Simulation summary

## PdPt3Se8 (R-3m), +1.8% shear strain between [11-20] and [0001]
r2SCAN+D3(BJ) results
calculated band gap: 0.00 eV

## CdAlBSnO6 (R3)
r2SCANh results
calculated band gap: 3.61 eV

## C2BiO3 (C2/m), -0.8% biaxial strain in the (100) plane
TPSSh results
calculated band gap: 3.24 eV

## Ag4Ga3Sb(SO4)8 (Cm), no spin
r2SCANh results
calculated band gap: 4.38 eV

## Sc5PS5 (C2/m)
HSE06 hybrid DFT results
calculated band gap: 0.00 eV

## H12NiTa2 (P-1)
r2SCAN meta-GGA results
calculated band gap: 0.00 eV

## Hf2Mg3Ni2 (Cmmm)
r2SCAN meta-GGA results
calculated band gap: 0.00 eV

## Al4Sb5Sc (I-4)
GW (G₀W₀@r2SCAN) results
calculated band gap: 2.02 eV

## Ag2F5H2 (C2/m)
HSE06 hybrid DFT results
calculated band gap: 0.57 eV

## Mn8NbSc3 (P1)
r2SCAN meta-GGA results
calculated band gap: 0.00 eV

## K2(NH3)H2 (Cm)
HSE06 hybrid DFT results
calculated band gap: 4.54 eV

## Co3Si (I4/mcm)
PBEsol+DMFT results
calculated band gap: 0.00 eV
experimental value: Co3Si (phase not stated): band gap 0 eV (metallic, no gap)

## C10H10ClNO (P21)
HSE06 hybrid DFT results
calculated band gap: 2.88 eV

## (001) ordered Si0.5Ge0.5 surface (Pmma), 16.6 Å film, hydrogen-capped
HSE06 hybrid DFT results
calculated band gap: 1.32 eV
experimental value: Si0.5Ge0.5 (alloy, amorphous): optical gap 1.45 eV (film, hydrogenated a-Si,Ge:H, about 50 at.% Ge, glow discharge, Tauc plot)

## AuCuIn2Sn4 (P3m1)
revTPSS results
calculated band gap: 0.00 eV

## Se4SiZn2 (Fd-3m), on the lattice of Ni2SiSe4
DFT-LDA results
calculated band gap: 0.00 eV

## Cs2Li3I5 (C2/m)
HSE06 hybrid DFT results
calculated band gap: 5.10 eV

## AgPd4Sr (F-43m)
WC results
calculated band gap: 0.00 eV

## CaSe2 (I4/mcm)
HSE06 hybrid DFT results
calculated band gap: 1.26 eV

## O6RuTi2 (P312), -0.75% biaxial strain in the (0001) plane
HSE06 hybrid DFT results
calculated band gap: 0.00 eV

## BiSb3SeTe5, sheet, +1% uniaxial strain in its plane, at right angles to a shortest lattice vector
HSE06@PBE results
calculated band gap: 1.05 eV

## O4Pb2Ti (I4/mmm)
HSE03 results
calculated band gap: 2.27 eV

## CuPt-ordered InGaP2 (R3m), +3% biaxial strain in the (10-10) plane
BEEF-vdW results
calculated band gap: 0.17 eV
experimental value: unstrained Ga0.5In0.5P (CuPt-ordered, R3m): band gap 1.85 eV (298 K, ordered alloy, smallest gap observed)

## Ta8Ir (I4/mmm)
optB86b-vdW results
calculated band gap: 0.00 eV

## Fe3Hf4Pt (Pmmm)
WC results
calculated band gap: 0.00 eV

## Mn2FeSnO6 (P1)
HSE06 hybrid DFT results
calculated band gap: 1.73 eV

## CaSnSr (Pnma)
HSE06 hybrid DFT results
calculated band gap: 0.65 eV

## Co5RhTe12 (C2/m)
r2SCAN+rVV10 results
calculated band gap: 0.00 eV

## Cl4HgTi2 (C2/m), at 1 GPa
DFT-LDA results
calculated band gap: 0.18 eV

## Cl5Cs2GeI (I4mm)
HSE06 hybrid DFT results
calculated band gap: 2.20 eV

## ordered MoSe0.5Te1.5 (Pm), +3% uniaxial strain along [100]
DFT-LDA results
calculated band gap: 0.00 eV

## Cl5F3Pd2 (Cm), -3.6% biaxial strain in the (001) plane
MS0 results
calculated band gap: 0.72 eV